DFT results

Calculations on the (001) surface of Tl2Zn3S4 (space group P-4m2, tetragonal) (against: water) with r2SCAN+rVV10 yield a surface ionization potential (semilocal DFT) of 4.10 eV and a surface EA (semi-local DFT) of 2.92 eV.